Task: estimate the r2SCAN+U result for tetragonal Ba5Nd8Mn4O21 (I4/m).
Answer: compression modulus 115 GPa